Computed values

Calculations on AcTe2 [P4/nmm] with r²SCAN+rVV10 yield a unit cell volume (6 atoms) of 207.0 Å³.

Calculations on HgBa2S5 [Pnma] with PBE yield a unit cell volume (32 atoms) of 916.2 Å³.